Calculated properties

Compound  Symmetry  Functional  Result
Eu3GaO6  Cmc21  DFT (r2SCAN)  principal component of the electric field gradient at the gallium site -4.64 ×10²¹ V/m²; EFG asymmetry parameter η at the Ga site 0.66; magnitude of the Ga quadrupole coupling constant 19.2 MHz; max. NQR freq. (Ga) 10.3 MHz
TbMo2SbO9  C2/c  DFT (r2SCAN)  principal component of the electric field gradient at the antimony site -39.9 ×10²¹ V/m²; EFG asymmetry parameter η at the Sb site 0.05; magnitude of the Sb quadrupole coupling constant 524 MHz; max. NQR freq. (Sb) 157 MHz
YAg(CO3)2  C2/c  DFT (r2SCAN)  principal component of the electric field gradient at the silver site -15.0 ×10²¹ V/m²; EFG asymmetry parameter η at the Ag site 0.47; principal component of the electric field gradient at the yttrium site 3.84 ×10²¹ V/m²; EFG asymmetry parameter η at the Y site 0.32; principal component of the electric field gradient at the carbon site 2.87 ×10²¹ V/m²; EFG asymmetry parameter η at the C site 0.15
YAlH6  R-3m  DFT (r2SCAN)  principal component of the electric field gradient at the yttrium site -0.70 ×10²¹ V/m²; EFG asymmetry parameter η at the Y site 0.00; principal component of the electric field gradient at the aluminum site -1.80 ×10²¹ V/m²; EFG asymmetry parameter η at the Al site 0.00; magnitude of the Al quadrupole coupling constant 6.40 MHz; max. NQR freq. (Al) 1.92 MHz
ordered Ba0.5Sr0.5Sn3  P-6m2  DFT (r2SCAN)  principal component of the electric field gradient at the barium site 2.48 ×10²¹ V/m²; EFG asymmetry parameter η at the Ba site 0.00; magnitude of the Ba quadrupole coupling constant 14.2 MHz; max. NQR freq. (Ba) 7.08 MHz; principal component of the electric field gradient at the strontium site 1.34 ×10²¹ V/m²; EFG asymmetry parameter η at the Sr site 0.00
Pd5AgGa  P4/mmm  DFT (r2SCAN)  principal component of the electric field gradient at the silver site 1.23 ×10²¹ V/m²; EFG asymmetry parameter η at the Ag site 0.00; principal component of the electric field gradient at the gallium site -0.33 ×10²¹ V/m²; EFG asymmetry parameter η at the Ga site 0.00; magnitude of the Ga quadrupole coupling constant 1.35 MHz; max. NQR freq. (Ga) 0.675 MHz
Sc2Nb4Ga3C3  C2/c  DFT (r2SCAN)  principal component of the electric field gradient at the scandium site 2.29 ×10²¹ V/m²; EFG asymmetry parameter η at the Sc site 0.34; magnitude of the Sc quadrupole coupling constant 12.2 MHz; max. NQR freq. (Sc) 2.57 MHz
Ca3NiAl3Si2  P-62m  DFT (r2SCAN)  principal component of the electric field gradient at the silicon site -5.41 ×10²¹ V/m²; EFG asymmetry parameter η at the Si site 0.00